formula; space group; case; theory; electronic heat capacity coefficient γ [mJ/(mol K²)]; expt.
TiSeTe; P63mc, no. 186; -; PBEsol+DMFT; 4.200; -
HfNi7; P-6m2, no. 187; shear strain of +2.4% between the [1-100] and [0001] directions; PBEsol+DMFT; 60.784; -
PtTiGeSi; P4mm, no. 99; -; PBEsol+DMFT; 7.540; -
NbMoSeTe3; P3m1, no. 156; ε_biax = +3% in the (0001) plane, all other strains zero; PBEsol+DMFT; 11.694; -
TaTiW4; C2/m; -0.8% uniaxial strain along [010]; PBEsol+DMFT; 9.330; -
TiAg6Al5; Cmmm, no. 65; (001) biaxial strain, ε = +1%; PBEsol+DMFT; 14.69; -
PdCuPO; P4/nmm, no. 129; -; PBEsol+DMFT; 9.584; -
A15 Nb3Si; Pm-3n, no. 223; uniaxial strain ε = +0.8% along [001]; PBEsol+DMFT; 13.732; unstrained Nb3Si (A15, Pm-3n): Sommerfeld coefficient = 24 mJ/(mol K²)
La3FeAu; C2/m; -; PBEsol+DMFT; 42.245; -
Ni3Pt4Cu; P4/mmm, no. 123; -; PBEsol+DMFT; 56.648; -
TaCrNi6; Pmm2; -; PBEsol+DMFT; 41.312; -
Pb2HfNbO6; I4/mmm, no. 139; -; PBEsol+DMFT; 17.25; -
MoAg2; Cmcm, no. 63; -; PBEsol+DMFT; 9.846; -
ordered Ta0.5Nb0.5W; C2/m, no. 12; -; PBEsol+DMFT; 3.598; -
O3-LiMoO2; -; -; PBEsol+DMFT; 2.568; -
Ti2NbCo; Cmmm, no. 65; -; PBEsol+DMFT; 11.796; -
NbPt2; Immm, no. 71; -; PBEsol+DMFT; 4.056; -
CrW3Si8; C222; -; PBEsol+DMFT; 6.96; -
alpha-Sr2VO4; -; (100) biaxial strain, ε = -0.5%; PBEsol+DMFT; 34.503; -
TiVFeCo; F-43m; -; PBEsol+DMFT; 35.292; -
CoPd3; Pmmn, no. 59; fixed CoNi3 cell; PBEsol+DMFT; 53.16; -
nickel(III) sulfide (Ni2S3); R-3m, no. 166; under an applied pressure of 4.5 GPa; PBEsol+DMFT; 5.095; -
La2CoPtGa4Al8; I4/mmm, no. 139; -; PBEsol+DMFT; 12.99; -
Cr2Ru3Al; P4/mmm; -; PBEsol+DMFT; 42.534; -
IrCoPtAl; P4mm; -; PBEsol+DMFT; 55.40; -
MnCo5Sb; P4/mmm, no. 123; -; PBEsol+DMFT; 42.049; -
RuNi2Cu (11-20); R3m, no. 160; thickness t = 6.4 Å; PBEsol+DMFT; 33.048; -
TiVGe; P4/nmm; (001) surface, 21.0 Å film; PBEsol+DMFT; 14.280; -
ordered Hf0.5Zr0.5TiN; Pm, no. 6; -; PBEsol+DMFT; 4.011; -
Fe3As2; P-3m1, no. 164; fixed Ru3As2 cell; PBEsol+DMFT; 102.35; -
TaPt2Si3; -; (010) film, about 9 Å thick, orientation given in the ordered crystal's axes, with vanadium in place of the outermost tantalum; PBEsol+DMFT; 15.018; -
Sc2Ti6N; Fm-3m; -; PBEsol+DMFT; 35.631; -